Simulation summary

We ran vdW-DF2 on PbHg3S2Te2 (R3m) and found that its unit cell volume (hexagonal axes) is 894.4 Å³ and its number of atoms in the cell is 24.
When La3Pd2Cu9 (Immm) is calculated with r²SCAN+rVV10, the cell volume (28 atoms) is 474.6 Å³.
We ran hybrid DFT (HSE06) on Sr4P2Te (R-3m) and found that its volume of the unit cell (hexagonal axes, 21 atoms) is 708.3 Å³ and its volume per atom is 33.73 Å³.
We ran hybrid DFT (HSE06) on Sc2Au4Cd3 (P-3m1) and found that its cell volume V is 174.1 Å³, its number of formula units Z is 1 and its volume per atom is 19.34 Å³.